r2SCAN meta-GGA gives the (10-2) surface of K6Ti2O7 (space group P21/c) (ending in KO over K) a surface energy per unit area of 0.36 J/m^2.